Calculated properties

1. Fe₂Ni₃Pt in No. 12: DFT-r2SCAN DOS at E_F with SOC 0.73 per eV per atom, E_coh with spin-orbit coupling 4.81 eV per atom
2. Hf₂TaC₃ in No. 139: DFT-PBEsol lowest Γ-point phonon frequency excluding acoustic modes (imaginary reported as negative) 139.8 cm^-1, ρ_ph(300 K) in the ab plane 16.15 μΩ·cm, phonon-induced electrical resistivity in the c direction at 300 K 12.42 μΩ·cm, electron-phonon coupling strength λ 0.435, 300 K electron mean free path 9.303 nm
3. V₂CrAs₄ in No. 12: r2SCAN + spin-orbit coupling MAE per unit volume 0.23 MJ/m³, MCA energy 0.057 meV per magnetic atom, magnetic hardness parameter √(K/(μ₀M_s²)) 1.38, theoretical maximum energy product 30 kJ/m³, spin part of the magnetisation 0.39 T
4. HfSnO₄ in No. 119, +0.8% (110) biaxial strain: DFT-r2SCAN strain-induced change in total energy 0.937 meV atom⁻¹, average in-plane stress (tensile positive) 1.521 GPa
5. lithium metaborate in No. 122, temperature: 300, grain: 20: DFT-r2SCAN lattice thermal conductivity along the c axis at 300 K (BTE, r2SCAN) 37.89 W/(m K)
6. HfCu₉In₂ in No. 166: DFT-r2SCAN ω_p 4.38 eV, RMS Fermi velocity 4.44 ×10⁵ m/s, interconnect figure of merit ρλ 12.7 ×10⁻¹⁶ Ω m², lowest free-carrier plasma energy 4.17 eV, Drude plasma energy (maximum over directions) 4.48 eV, ρλ along the most favorable axis 12.4 ×10⁻¹⁶ Ω m²
7. CuZn(110) on BeAl2O4(100) (olivine structure): r2SCAN+rVV10 separation between the metal and substrate slabs 1.84 Å
8. Sr7Ge2S6 in Fmm2, (113) surface: DFT-r2SCAN surface energy per unit area 0.51 J/m2
9. niobium pentoxide in No. 12: DFT-HSE06 calculated direct gap E_g^dir 1.34 eV; vs experimental value: Nb2O5 (orthorhombic, Pbam): band gap = 3.5 eV
10. ThSe2 in Pnma: r2SCAN+rVV10 magnetic moment 0.00 μB/atom
11. SrMg4In4 in P42/nmc: DFT-r2SCAN d_NN(Mg–In) 2.91 Å, d_NN(Sr–In) 3.55 Å
12. monoclinic As₂Te₃(100)/orthorhombic Sr₂Si(001) stack: r2SCAN+rVV10 ideal work of separation (W_sep) 1.12 J/m2, smallest cross-interface atomic separation 2.61 Å, interface dipole 1.83 eV